DFT results

| formula | method | remark | result |
|---|---|---|---|
| In (101)/single-layer Bi2Te3 junction | r2SCAN+rVV10 | - | ideal work of separation (unrelaxed) 0.455 J/m²; monolayer–substrate separation 3.098 Å; WF of the contact 3.937 eV; change in E_vac after adding the 2D layer 0.333 eV |
| Cu (110)/single-layer HfS2 junction | r2SCAN+rVV10 | - | ideal work of separation (unrelaxed) 1.150 J/m²; monolayer–substrate separation 2.044 Å; WF of the contact 4.496 eV; change in E_vac after adding the 2D layer 0.549 eV |
| In (101)/single-layer MoSe2 junction | r2SCAN+rVV10 | - | ideal work of separation (unrelaxed) 0.454 J/m²; monolayer–substrate separation 3.227 Å; WF of the contact 3.916 eV; change in E_vac after adding the 2D layer 0.262 eV |
| Pt (111)/single-layer TiS3 junction | r2SCAN+rVV10 | - | ideal work of separation (unrelaxed) 1.42 J/m²; monolayer–substrate separation 2.30 Å; WF of the contact 5.80 eV; change in E_vac after adding the 2D layer -0.858 eV |
| Ru (10-11)/single-layer SnS2 junction | r2SCAN+rVV10 | the sheet didn't stay whole | ideal work of separation (unrelaxed) 7.33 J/m²; monolayer–substrate separation 1.47 Å; WF of the contact 5.06 eV; change in E_vac after adding the 2D layer 0.817 eV |
| monolayer PbI2 on NiSi2(111) | r2SCAN+rVV10 | - | ideal work of separation (unrelaxed) 0.238 J/m²; monolayer–substrate separation 3.41 Å; WF of the contact 4.62 eV; change in E_vac after adding the 2D layer -0.244 eV |
| VS2/single-layer HfS2 junction | r2SCAN+rVV10 | - | ideal work of separation (unrelaxed) 0.264 J/m²; monolayer–substrate separation 3.29 Å; WF of the contact 5.68 eV; change in E_vac after adding the 2D layer -0.0577 eV |
| TiTe2/single-layer MoSSe (Se side down) junction | r2SCAN+rVV10 | - | ideal work of separation (unrelaxed) 0.277 J/m²; monolayer–substrate separation 3.63 Å; WF of the contact 5.03 eV; change in E_vac after adding the 2D layer 0.660 eV |
| monolayer BiOCl on Ni(111) | r2SCAN+rVV10 | - | ideal work of separation (unrelaxed) 0.529 J/m²; monolayer–substrate separation 2.45 Å; WF of the contact 4.97 eV; change in E_vac after adding the 2D layer -0.665 eV |
| monolayer WSi2N4 on NiAl(110) | r2SCAN+rVV10 | - | ideal work of separation (unrelaxed) 0.327 J/m²; monolayer–substrate separation 3.608 Å; WF of the contact 4.901 eV; change in E_vac after adding the 2D layer -0.399 eV |
| MoSi2 (110)/single-layer α-In2Se3 (octahedral In down) junction | r2SCAN+rVV10 | - | ideal work of separation (unrelaxed) 1.163 J/m²; monolayer–substrate separation 2.514 Å; WF of the contact 4.159 eV |
| monolayer WSe2 on MoSi2(110) | r2SCAN+rVV10 | - | ideal work of separation (unrelaxed) 0.664 J/m²; monolayer–substrate separation 2.902 Å; WF of the contact 4.157 eV; change in E_vac after adding the 2D layer -0.102 eV |